r²SCAN+rVV10 shifted to the HSE06 gap predicts that C6H6IKO4S (P21/c) has a n(0) of 1.76, an optical permittivity ε_opt of 3.09, a 589 nm refractive index of 1.80, a zero-frequency electronic birefringence Δn(0) of 0.073, a birefringence (λ = 589 nm) of 0.083 and an Abbe number Vd of 25.
r²SCAN shifted to the HSE06 gap + SOC gives the bismuth zirconium oxide Bi₂ZrO₅ (#62) a n(0) of 2.61, an optical permittivity ε_opt of 6.80, a 589 nm refractive index of 2.80, a zero-frequency electronic birefringence Δn(0) of 0.186, a birefringence (λ = 589 nm) of 0.235 and an optical absorption edge at 1 μm⁻¹ (direct transitions only) of 2.66 eV.
r²SCAN+U shifted to the HSE06 gap predicts that the sodium ytterbium manganese oxide NaYbMnO₃ (#63) has a n(0) of 1.83, an optical permittivity ε_opt of 3.36, a 589 nm refractive index of 1.91, a zero-frequency electronic birefringence Δn(0) of 0.106, a birefringence (λ = 589 nm) of 0.139 and an Abbe number Vd of 9.7.
r²SCAN+rVV10 shifted to the HSE06 gap predicts that the rubidium neptunium tin bromide RbNpSn₂Br₈ (#10) has a n(0) of 2.00, an optical permittivity ε_opt of 4.00, a 589 nm refractive index of 2.09, a zero-frequency electronic birefringence Δn(0) of 0.072, a birefringence (λ = 589 nm) of 0.094 and an Abbe number Vd of 13.
r²SCAN+rVV10 shifted to the HSE06 gap predicts that the calcium gold tin selenide CaAu₂SnSe₄ (#23) has a n(0) of 2.71, an optical permittivity ε_opt of 7.37, a 589 nm refractive index of 3.03, a zero-frequency electronic birefringence Δn(0) of 0.268, a birefringence (λ = 589 nm) of 0.338 and an optical absorption edge at 1 μm⁻¹ (direct transitions only) of 2.57 eV.
r²SCAN shifted to the HSE06 gap gives Li₄Y₃SbS₈ (#166) a n(0) of 2.54, an optical permittivity ε_opt of 6.44, a 589 nm refractive index of 2.74, a zero-frequency electronic birefringence Δn(0) of 0.146, a birefringence (λ = 589 nm) of 0.203 and an optical absorption edge at 1 μm⁻¹ (direct transitions only) of 3.28 eV.
r²SCAN+U shifted to the HSE06 gap gives the manganese niobium oxide MnNbO₃ (#2) a n(0) of 2.46, an optical permittivity ε_opt of 6.04, a 589 nm refractive index of 2.77, a zero-frequency electronic birefringence Δn(0) of 0.459, a birefringence (λ = 589 nm) of 0.676 and an optical absorption edge at 1 μm⁻¹ (direct transitions only) of 1.84 eV.
r²SCAN+rVV10 shifted to the HSE06 gap gives Ba2Cu2PaSe5 (C2/m) a n(0) of 2.57, an optical permittivity ε_opt of 6.59, a 589 nm refractive index of 2.76, a zero-frequency electronic birefringence Δn(0) of 0.130, a birefringence (λ = 589 nm) of 0.162 and an optical absorption edge at 1 μm⁻¹ (direct transitions only) of 1.70 eV.
r²SCAN+U shifted to the HSE06 gap gives the potassium cerium indium chloride K₂CeInCl₈ (#10) a n(0) of 1.62, an optical permittivity ε_opt of 2.63, a 589 nm refractive index of 1.64, a zero-frequency electronic birefringence Δn(0) of 0.064, a birefringence (λ = 589 nm) of 0.069 and an Abbe number Vd of 45.
r²SCAN shifted to the HSE06 gap + SOC gives Ac₂SnAt₂ (#166) a n(0) of 3.38, an optical permittivity ε_opt of 11.4, a 589 nm refractive index of 2.77, a zero-frequency electronic birefringence Δn(0) of 0.715, a birefringence (λ = 589 nm) of 0.844 and an optical absorption edge at 1 μm⁻¹ (direct transitions only) of 0.72 eV.
r²SCAN+U+rVV10 shifted to the HSE06 gap predicts that the manganese vanadium oxide Mn₅VO₁₂ (#12) has a n(0) of 2.44, an optical permittivity ε_opt of 5.93, a 589 nm refractive index of 2.58, a zero-frequency electronic birefringence Δn(0) of 0.526, a birefringence (λ = 589 nm) of 0.611 and an optical absorption edge at 1 μm⁻¹ (direct transitions only) of 2.63 eV.
r²SCAN+U+rVV10 shifted to the HSE06 gap predicts that KVBrCl4 (C2/m) has a n(0) of 1.91, an optical permittivity ε_opt of 3.66, a 589 nm refractive index of 2.03, a zero-frequency electronic birefringence Δn(0) of 0.151, a birefringence (λ = 589 nm) of 0.196 and an optical absorption edge at 1 μm⁻¹ (direct transitions only) of 2.51 eV.